Computed values

At the r²SCAN level, In<sub>2</sub>Au<sub>5</sub>Mg (space group #139) shows a PDOS(E<sub>F</sub>) of gold 5d orbitals per eV per atom of Au of 0.076, a PDOS(E<sub>F</sub>) of indium 5s orbitals per eV per atom of In of 0.15 and a PDOS(E<sub>F</sub>) of indium 5p orbitals per eV per atom of In of 0.27.